DFT results

r²SCAN gives Li3LuB2O6 (P-3) an ε(0) of 12.

r²SCAN gives anatase-type ZrO2 an ε(0) of 15. In experiments on ZrO2 (phase not stated), the static permittivity is 25 (gate dielectric).